With r2SCAN, we obtain for K3Mo2O7Br (P63/mmc) a bulk modulus divided by modulus of rigidity of 2.22, a longitudinal sound velocity of 3.71 km s⁻¹, a speed of sound (transverse waves) of 1.97 km s⁻¹, a mean sound speed of 2.20 km s⁻¹, a θD of 247 K and a minimum lattice contribution to the thermal conductivity of 0.60 W/(m·K).
With r2SCAN+rVV10, we obtain for Pb₂HgO₂IBr (Cm) an I-site Vzz of -9.31 ×10²¹ V/m², an electric field gradient asymmetry η at the iodine nucleus of 0.93, an I quadrupolar coupling magnitude of 155 MHz, a highest-frequency I NQR line of 41.4 MHz, a Br-site Vzz of 4.18 ×10²¹ V/m² and an electric field gradient asymmetry η at the bromine nucleus of 0.20.
Calculations on CuNiAlF₆ (P3̄1c) with HSE06 yield a calculated energy gap of 3.03 eV.
Calculations on CuNiPuO₆ (P4₂nm) with r2SCAN+U yield a site-resolved magnetic moment (Cu) of -0.93 μB, a site-resolved magnetic moment (Ni) of 1.49 μB and a site-resolved magnetic moment (Pu) of 1.48 μB.